Calculated properties

r2SCAN predicts that tetragonal Pm5Ag3 intermetallic (space group P4/mmm, no. 123) has a volume of 28.1 Å³/atom.